Q: What does r²SCAN+rVV10 give for Mn2AlB2 MAB phase (space group Cmmm) (-2% uniaxial strain along [100])?
A: The net magnetic moment is 0.2 μB per atom.

Q: What does r²SCAN+U give for Ca4Ti4O11 (space group P1, no. 1)?
A: The mean Bader basin volume (Ca) is 11.7 Å³, the mean Bader basin volume (Ti) is 8.9 Å³ and the mean Bader basin volume (O) is 13.1 Å³.